| formula | symmetry | theory | vibrational free energy at 50 K [meV atom⁻¹] | vibrational free energy at 100 K [meV atom⁻¹] | vibrational free energy at 200 K [meV atom⁻¹] | vibrational free energy at 298 K [meV atom⁻¹] | vibrational free energy at 600 K [meV atom⁻¹] | vibrational free energy at 1000 K [meV atom⁻¹] |
|---|---|---|---|---|---|---|---|---|
| SrB₂S₄ | No. 66 | DFT (r2SCAN) | 64 | 62 | 51 | 32 | -61 | -240 |
| beta-Rb₂C₂O₄ | - | DFT (r2SCAN) | 90 | 86 | 70 | 47 | -56 | -244 |
| Cs2AgNbS4 | Fddd | r²SCAN+rVV10 | 29 | 22 | -5 | -41 | -197 | -462 |
| CuHg₂AlTe₄ | No. 31 | r²SCAN+rVV10 | 20 | 12 | -18 | -60 | -232 | -520 |
| Hf6N | P-31m | DFT (r2SCAN) | 31 | 26 | 5 | -27 | -169 | -415 |
| TmPtSb | No. 216 | DFT (r2SCAN) | 21 | 16 | -10 | -47 | -204 | -472 |
| MgCu4Sn-type PrMgNi₄ | - | DFT (r2SCAN) | 31 | 28 | 11 | -17 | -147 | -378 |
| BaGa₂O₃S | No. 44 | DFT (r2SCAN) | 55 | 52 | 38 | 16 | -91 | -289 |
| Cs2LiVO4 | Cmc21 | DFT (r2SCAN) | 58 | 54 | 37 | 12 | -102 | -309 |
| Pd21Ge8 | I41/a | DFT (r2SCAN) | 25 | 20 | -3 | -37 | -186 | -443 |
| Ca₂VO₃ | No. 164 | r²SCAN+U | 59 | 58 | 51 | 36 | -48 | -216 |
| Sn₃WO₆ | No. 15 | r²SCAN+rVV10 | 57 | 53 | 39 | 16 | -91 | -290 |
| In₂AlN₃ | No. 36 | DFT (r2SCAN) | 74 | 72 | 64 | 48 | -33 | -195 |
| C₈H₁₀N₄O₂ | No. 14 | r²SCAN+rVV10 | 215 | 214 | 210 | 202 | 160 | 67 |
| MgSi₂₃ | No. 223 | DFT (r2SCAN) | 57 | 56 | 46 | 29 | -63 | -241 |
| Mg₂Ni₂Ta₂O₉ | No. 165 | r²SCAN+U | 70 | 68 | 61 | 46 | -34 | -195 |